Calculated properties

Calculations on V5Ru2 (C2/m, #12) with DFT-r2SCAN yield an interband ε2 (3 eV) of 31 and an interband ε2 (5 eV) of 11.

With DFT-r2SCAN, we obtain for Ru2ZnGe (Fm-3m, #225) an interband ε2 (3 eV) of 13 and an interband ε2 (5 eV) of 6.9.

With r2SCAN+rVV10, we obtain for PtBi5 (Cm, #8) an interband ε2 (3 eV) of 15 and an interband ε2 (5 eV) of 5.6.

Calculations on BaPt2Bi2 (P21/m, #11) with r2SCAN+rVV10 yield an interband ε2 (0.5 eV) of 62, an interband ε2 (0.75 eV) of 36, an interband ε2 (1 eV) of 26, an interband ε2 (1.25 eV) of 20, an interband ε2 (1.5 eV) of 16 and an interband ε2 (2 eV) of 12.

With DFT-r2SCAN, we obtain for Zr2NiAl (P-1, #2) an interband ε2 (3 eV) of 15 and an interband ε2 (5 eV) of 7.3.

With r2SCAN+rVV10, we obtain for Ba5Au2N2 (C2/m, #12) an interband ε2 (0.5 eV) of 21, an interband ε2 (0.75 eV) of 15, an interband ε2 (1 eV) of 8.2, an interband ε2 (1.25 eV) of 7.3, an interband ε2 (1.5 eV) of 9.2 and an interband ε2 (2 eV) of 8.4.

With DFT-r2SCAN, we obtain for Ag5Se2F2 (C2/m, #12) an interband ε2 (3 eV) of 6.0 and an interband ε2 (5 eV) of 5.7.

Calculations on EuIr2Ge2 (I4/mmm) with DFT-r2SCAN yield an interband ε2 (3 eV) of 13 and an interband ε2 (5 eV) of 8.8.

Calculations on La6SiAs2Se3 (C2/m, #12) with r2SCAN+rVV10 yield an interband ε2 (0.5 eV) of 1.6, an interband ε2 (0.75 eV) of 0.91, an interband ε2 (1 eV) of 1.5, an interband ε2 (1.25 eV) of 3.5, an interband ε2 (1.5 eV) of 4.7 and an interband ε2 (2 eV) of 4.1.

With DFT-r2SCAN, we obtain for Ca3Pd2Au2 (C2/m, #12) an interband ε2 (0.5 eV) of 51, an interband ε2 (0.75 eV) of 21, an interband ε2 (1 eV) of 26, an interband ε2 (1.25 eV) of 21, an interband ε2 (1.5 eV) of 15 and an interband ε2 (2 eV) of 8.0.

Calculations on Hf3Fe2Rh (P4/mmm, #123) with DFT-r2SCAN yield an interband ε2 (0.5 eV) of 54, an interband ε2 (0.75 eV) of 33, an interband ε2 (1 eV) of 21, an interband ε2 (1.25 eV) of 21, an interband ε2 (1.5 eV) of 19 and an interband ε2 (2 eV) of 18.

With r2SCAN+rVV10, we obtain for LiSnN (C2/m) an interband ε2 (3 eV) of 8.3 and an interband ε2 (5 eV) of 9.0.

Calculations on Y2Rh2In (C2/c, #15) with DFT-r2SCAN yield an interband ε2 (3 eV) of 13 and an interband ε2 (5 eV) of 6.5.

Calculations on CaRhCu (Imma, #74) with DFT-r2SCAN yield an interband ε2 (0.5 eV) of 66, an interband ε2 (0.75 eV) of 41, an interband ε2 (1 eV) of 31, an interband ε2 (1.25 eV) of 32, an interband ε2 (1.5 eV) of 28 and an interband ε2 (2 eV) of 18.

Calculations on SrPd6Sb4 (P-6m2, #187) with DFT-r2SCAN yield an interband ε2 (3 eV) of 9.2 and an interband ε2 (5 eV) of 7.1.

With DFT-r2SCAN, we obtain for Sn2P (Cmcm) an interband ε2 (3 eV) of 13 and an interband ε2 (5 eV) of 4.6.

Calculations on La2Cu4InGa3 (P-4m2) with DFT-r2SCAN yield an interband ε2 (3 eV) of 8.1 and an interband ε2 (5 eV) of 8.0.

Calculations on La4InGa2 (R-3m, #166) with DFT-r2SCAN yield an interband ε2 (0.5 eV) of 67, an interband ε2 (0.75 eV) of 45, an interband ε2 (1 eV) of 35, an interband ε2 (1.25 eV) of 33, an interband ε2 (1.5 eV) of 27 and an interband ε2 (2 eV) of 20.

Calculations on LaRuGeN (P4/nmm, #129) with DFT-r2SCAN yield an interband ε2 (3 eV) of 10 and an interband ε2 (5 eV) of 7.6.

Calculations on La2RuPd (Amm2, #38) with DFT-r2SCAN yield an interband ε2 (0.5 eV) of 54, an interband ε2 (0.75 eV) of 41, an interband ε2 (1 eV) of 26, an interband ε2 (1.25 eV) of 23, an interband ε2 (1.5 eV) of 33 and an interband ε2 (2 eV) of 21.

With DFT-r2SCAN, we obtain for Sc2PdAu (Fm-3m, #225) an interband ε2 (3 eV) of 6.3 and an interband ε2 (5 eV) of 11.

With DFT-r2SCAN, we obtain for Ti2Mn3Ge (P63/mmc) an interband ε2 (0.5 eV) of 51, an interband ε2 (0.75 eV) of 49, an interband ε2 (1 eV) of 45, an interband ε2 (1.25 eV) of 39, an interband ε2 (1.5 eV) of 32 and an interband ε2 (2 eV) of 23.

Calculations on Ca5Au4Bi (P4/mmm) with DFT-r2SCAN yield an interband ε2 (3 eV) of 5.8 and an interband ε2 (5 eV) of 5.2.

Calculations on ScNiGe3 (Cmmm, #65) with DFT-r2SCAN yield an interband ε2 (0.5 eV) of 33, an interband ε2 (0.75 eV) of 25, an interband ε2 (1 eV) of 22, an interband ε2 (1.25 eV) of 29, an interband ε2 (1.5 eV) of 29 and an interband ε2 (2 eV) of 26.